| formula | symmetry | method | remark | B/G | v_l [km s⁻¹] | S-wave velocity V_S [km s⁻¹] | average sound speed v_avg [km s⁻¹] | θ_D [K] | amorphous limit of the lattice thermal conductivity [W/m-K] |
|---|---|---|---|---|---|---|---|---|---|
| Mg3TiPt4 | P4/mmm | DFT (r2SCAN) | metallic, and in good metals electrons carry most of the heat | 2.20 | 4.39 | 2.34 | 2.61 | 312 | 0.81 |
| MgPd5Ga | P4/mmm | DFT (r2SCAN) | metallic, and in good metals electrons carry most of the heat | 4.08 | 4.47 | 1.92 | 2.17 | 257 | 0.73 |